{"formula": "ZrNF", "sg": "#14", "xc": "DFT-r2SCAN", "electronic contribution to the dielectric constant from r2SCAN": 5.60}
{"formula": "arsenopyrite (FeAsS)", "xc": "r²SCAN, from the elastic constants", "polycrystalline longitudinal sound velocity [km/s]": 7.17, "transverse elastic wave velocity vt of the polycrystalline material [km/s]": 4.53, "Debye temperature (TD) derived from the elastic tensor [K]": 610}
{"formula": "LiEuF3", "sg": "R-3c", "xc": "r²SCAN+rVV10", "ρ_calc [g/cm^3]": 6.41, "decomposition energy (negative if stable) [meV/atom]": 18, "cohesive energy [eV atom⁻¹]": 5.08}
{"formula": "GaAl2N3", "sg": "#8", "case": "neutral N monovacancy (site 1 of 6), 36-atom host supercell", "xc": "DFT-PBE", "remark": "doubtful", "total spin magnetic moment of the cell [μB]": 0.332, "highest spin moment of any atom [μB]": 0.050}
{"formula": "Pd7Be", "sg": "R3", "xc": "r²SCAN, from the Fermi surface", "average plasma frequency [eV]": 2.10}
{"formula": "hexagonal WC", "sg": "P-6m2", "xc": "DFT-PBEsol", "phonon-limited basal-plane resistivity at 300 K [μΩ-cm]": 11.15, "c-axis resistivity due to electron-phonon scattering at 300 K [μΩ-cm]": 11.21, "EPC constant λ": 0.157, "electron mean free path λ (300 K) [nm]": 25.09, "experiment": "resistivity 19 μΩ cm, resistivity 20 μΩ cm (hexagonal, 293 K)"}
{"formula": "W2Mo", "sg": "P-3m1", "xc": "DFT-PBEsol", "ρ(300 K) [μΩ-cm]": 5.3}
{"formula": "MnCuSn", "sg": "P63mc", "xc": "DFT-r2SCAN", "maximum magnetic moment on an individual atom [μB]": 4.08, "magnetic polarization J [T]": 0.89, "absolute value of the spin polarization at EF [%]": 38, "energy advantage of parallel spin alignment over the best alternative arrangement [meV per magnetic atom]": 81.6}
{"formula": "AlGa2N2P", "sg": "I-4m2", "xc": "DFT-PBE", "calculated band gap Eg [eV]": 0.20}
{"formula": "ScPd3H4", "sg": "Pm-3m", "xc": "DFT-r2SCAN", "net magnetic moment μ [μB/atom]": 0.00}
{"formula": "V6PtSi", "sg": "#200", "case": "(001)-plane biaxial strain: -1.5%", "xc": "DFT-PBE", "lowest optical-branch frequency at the BZ center (negative for an imaginary mode) [cm^-1]": 85.10}
{"formula": "ScZrBi", "sg": "I4/mmm", "xc": "DFT-r2SCAN", "maximum magnetic moment on an individual atom [μB]": 0.40, "magnetic polarization J [T]": 0.00, "absolute value of the spin polarization at EF [%]": 0.0, "energy advantage of parallel spin alignment over the best alternative arrangement [meV per magnetic atom]": -3.4}
{"formula": "AgPoI", "sg": "#129", "xc": "r²SCAN+rVV10", "ρ_calc [g/cm^3]": 6.71, "decomposition energy (negative if stable) [meV/atom]": 111, "cohesive energy [eV atom⁻¹]": 2.43, "N(EF) [per eV per atom]": 0.25}
{"formula": "LiFeTiO4", "sg": "#8", "xc": "r²SCAN+U", "formation energy per atom [eV atom⁻¹]": -2.46}
{"formula": "hcp Mg", "xc": "PBE+D3", "remark": "doubtful", "DOS near EF (about ±0.4 eV) [states/eV per atom]": 0.305}
{"formula": "ZrSi2-type HfGe2", "xc": "DFT-r2SCAN", "ρ(300 K) [μΩ-cm]": 25.8, "experiment": "resistivity 58.7 μΩ cm"}